r²SCANh gives NaZn5V5O21S in P1 a cell volume V of 397.7 Å³ and a number of atoms in the cell of 33. r²SCAN gives IrCo2 in P63/mmc a cell volume V (Z = 2) of 73.62 Å³. vdW-DF2 gives Hf2N2AtBr in C2/c a cell volume V of 614.0 Å³ and a number of atoms in the cell of 24. GGA-PBE gives WZrCo2O8 in Amm2 (remark: not the ground state) a cell volume V (24 atoms) of 337.9 Å³.